rhombohedral GaAlP2 (space group R3m)
functional: r²SCAN
cell volume (hexagonal axes): 244.5 Å³
number of atoms in the cell: 12
volume per atom: 20.38 Å³